We ran DFT (r2SCAN) on Ca2RhIr2 in Immm and found that its energy above the convex hull is 45 meV per atom, its energy of cohesion is 5.21 eV atom⁻¹, its D(E_F) is 0.40 per eV per atom, its band value of the electronic specific heat coefficient is 4.70 mJ/(mol K²), its volumetric mass density is 9.16 g/cc and its spin-orbit-corrected formation energy per atom is -0.432 eV atom⁻¹. When orthorhombic Sr6MgZn2 in Immm is calculated with DFT (r2SCAN), the energy above the convex hull is 19 meV per atom, the energy of cohesion is 1.80 eV atom⁻¹, the D(E_F) is 0.83 per eV per atom, the band value of the electronic specific heat coefficient is 17.55 mJ/(mol K²) and the volumetric mass density is 3.10 g/cc. We ran DFT (r2SCAN) on ScTiRh2 in P4/mmm and found that its energy above the convex hull is 18 meV per atom, its energy of cohesion is 5.82 eV atom⁻¹, its D(E_F) is 0.69 per eV per atom, its band value of the electronic specific heat coefficient is 6.52 mJ/(mol K²) and its volumetric mass density is 7.89 g/cc. When cubic MgIrPdGa in F-43m is calculated with DFT (r2SCAN), the energy above the convex hull is 28 meV per atom, the energy of cohesion is 4.54 eV atom⁻¹, the D(E_F) is 0.36 per eV per atom, the band value of the electronic specific heat coefficient is 3.36 mJ/(mol K²), the volumetric mass density is 11.32 g/cc and the spin-orbit-corrected formation energy per atom is -0.580 eV atom⁻¹. When hexagonal Ba2Zn6Ga3 in P-62m is calculated with DFT (r2SCAN), the energy above the convex hull is 102 meV per atom, the energy of cohesion is 2.21 eV atom⁻¹, the D(E_F) is 0.45 per eV per atom, the band value of the electronic specific heat coefficient is 11.7 mJ/(mol K²) and the volumetric mass density is 6.03 g/cc. When orthorhombic TiIr in Cmmm is calculated with DFT (r2SCAN), the energy above the convex hull is 0.0 meV per atom, the energy of cohesion is 6.86 eV atom⁻¹, the D(E_F) is 0.65 per eV per atom, the band value of the electronic specific heat coefficient is 3.04 mJ/(mol K²), the volumetric mass density is 13.43 g/cc and the spin-orbit-corrected formation energy per atom is -0.951 eV atom⁻¹. We ran DFT (r2SCAN) on tetragonal Pd9Al2Bi in P4/mmm and found that its energy above the convex hull is 26 meV per atom, its energy of cohesion is 4.35 eV atom⁻¹, its D(E_F) is 0.62 per eV per atom, its band value of the electronic specific heat coefficient is 17.5 mJ/(mol K²), its volumetric mass density is 10.97 g/cc and its spin-orbit-corrected formation energy per atom is -0.470 eV atom⁻¹. We ran DFT (r2SCAN) on orthorhombic SrMg5Al2 in Immm and found that its energy above the convex hull is 34 meV per atom, its energy of cohesion is 2.27 eV atom⁻¹, its D(E_F) is 0.37 per eV per atom, its band value of the electronic specific heat coefficient is 6.88 mJ/(mol K²) and its volumetric mass density is 2.17 g/cc.